{"compound": "S4V5", "space_group": "I4/m, #87", "system": "-1.2% biaxial strain in the (100) plane", "method": "PBEsol+DMFT", "γ_el [mJ/(mol K²)]": 17.847}
{"compound": "YNi2B2C (yttrium nickel borocarbide)", "space_group": "I4/mmm, #139", "method": "PBEsol+DMFT", "γ_el [mJ/(mol K²)]": 8.070, "measured": "Sommerfeld coefficient 19.74 mJ/(mol K²) (single crystal, normal state, from 8 T data at 3.5-20 K, heat-pulse thermal relaxation calorimetry)"}
{"compound": "NiP2Si", "space_group": "P-4m2, #115", "system": "-1% biaxial strain in the (001) plane", "method": "PBEsol+DMFT", "γ_el [mJ/(mol K²)]": 4.140}
{"compound": "C3HfNbTa", "space_group": "P3m1, #156", "method": "PBEsol+DMFT", "γ_el [mJ/(mol K²)]": 4.110}
{"compound": "GaNTi2", "space_group": "R-3m, #166", "system": "at 20 GPa", "method": "PBEsol+DMFT", "γ_el [mJ/(mol K²)]": 3.988}
{"compound": "AgCoW2", "space_group": "Pmm2, #25", "system": "at 4 GPa", "method": "PBEsol+DMFT", "γ_el [mJ/(mol K²)]": 9.924}
{"compound": "Co4Ir3Pt", "space_group": "P4mm, #99", "method": "PBEsol+DMFT", "γ_el [mJ/(mol K²)]": 112.96}
{"compound": "AlLiMoOs", "space_group": "F-43m, #216", "method": "PBEsol+DMFT", "γ_el [mJ/(mol K²)]": 0.848}
{"compound": "HfMoVS6", "space_group": "P312", "method": "PBEsol+DMFT", "γ_el [mJ/(mol K²)]": 32.373}
{"compound": "Nb3N2", "space_group": "R-3c", "method": "PBEsol+DMFT", "γ_el [mJ/(mol K²)]": 6.680}
{"compound": "Sc6FeSe2", "space_group": "P-62m", "method": "PBEsol+DMFT", "γ_el [mJ/(mol K²)]": 21.906}
{"compound": "B4MoNb2Zr", "space_group": "R-3m, #166", "method": "PBEsol+DMFT", "γ_el [mJ/(mol K²)]": 5.912}
{"compound": "CdRhCo2C", "space_group": "P4/mmm", "method": "PBEsol+DMFT", "γ_el [mJ/(mol K²)]": 34.495}
{"compound": "La3NiRh2Sn3(10-10) slab", "space_group": "P-62m, #189", "system": "19.4 Å film", "method": "PBEsol+DMFT", "γ_el [mJ/(mol K²)]": 15.309}
{"compound": "CrIr", "space_group": "Cmmm, #65", "method": "PBEsol+DMFT", "γ_el [mJ/(mol K²)]": 6.930}
{"compound": "β-NbPt3", "system": "-3.6% biaxial strain in the (010) plane, other dimensions held", "method": "PBEsol+DMFT", "γ_el [mJ/(mol K²)]": 3.988}